Computed values

Within r2SCAN meta-GGA, Co2 Cu7 (P-31m, trigonal) is found to have a bulk modulus of 171 GPa.
Co1 Fe2 Mn1 (Pmm2, orthorhombic) was studied in PET-OMat-S (machine-learned potential), where its bulk modulus equals 165 GPa.
Within r2SCAN meta-GGA, Au2 Cu8 Ni1 (C2/m, monoclinic) is found to have a bulk modulus of 164 GPa.
Within r2SCAN meta-GGA, Cu1 Ni3 (P4/mmm, tetragonal) is found to have a bulk modulus of 205 GPa.
Within r2SCAN+rVV10, C12H12Br4O2 (C2/c, monoclinic) is found to have a bulk modulus of 12 GPa.
Li5 Sn2 (R-3m, rhombohedral) was studied in r2SCAN meta-GGA, where its bulk modulus equals 32 GPa.
Within r2SCAN meta-GGA, Na7AgPd4Te8 (Pmn21) is found to have a bulk modulus of 30 GPa.
Within r2SCAN meta-GGA, Ga2 Hf3 Ta1 (Fmm2, orthorhombic) is found to have a bulk modulus of 143 GPa.